DFT results

formula & symmetry & method & remark & result \\
\hline
ordered Cd0.75Zn0.25Se & No. 215 & r2SCAN & signs depend on the cell's orientation & SHG tensor component d14 30.3 pm/V \\
Na2S4O6·2H2O & No. 5 & r2SCAN & signs depend on the cell's orientation & SHG tensor component d14 -0.28 pm/V; SHG tensor component d22 0.25 pm/V; SHG tensor component d23 -0.25 pm/V; SHG tensor component d16 -0.09 pm/V \\
ordered ZrSe1.5S0.5 & No. 31 & r2SCAN & signs depend on the cell's orientation & SHG tensor component d33 26.1 pm/V; SHG tensor component d32 -11.4 pm/V; SHG tensor component d31 -10.4 pm/V \\
MgGaAlTe3Se & No. 1 & r2SCAN & signs depend on the cell's orientation & SHG tensor component d14 41.8 pm/V; SHG tensor component d13 8.92 pm/V; SHG tensor component d31 -8.47 pm/V; SHG tensor component d32 7.00 pm/V; SHG tensor component d22 6.96 pm/V; SHG tensor component d11 6.24 pm/V \\
CaAlO(BO3) & No. 37 & r2SCAN & signs depend on the cell's orientation & SHG tensor component d33 -0.58 pm/V; SHG tensor component d31 0.40 pm/V; SHG tensor component d32 0.25 pm/V \\
ZnIn2Te3Se & No. 1 & r2SCAN & signs depend on the cell's orientation & SHG tensor component d14 -81.5 pm/V; SHG tensor component d31 13.3 pm/V; SHG tensor component d12 -10.7 pm/V; SHG tensor component d32 9.10 pm/V; SHG tensor component d11 7.19 pm/V; SHG tensor component d23 -6.62 pm/V \\
BaZn2Ti2O7 & Imm2 & r2SCAN & signs depend on the cell's orientation & SHG tensor component d32 -9.59 pm/V; SHG tensor component d31 -9.18 pm/V; SHG tensor component d33 4.84 pm/V \\
MgAl2Te2Se2 & No. 5 & r2SCAN & signs depend on the cell's orientation & SHG tensor component d16 17.5 pm/V; SHG tensor component d23 -15.5 pm/V; SHG tensor component d14 2.96 pm/V; SHG tensor component d22 2.58 pm/V \\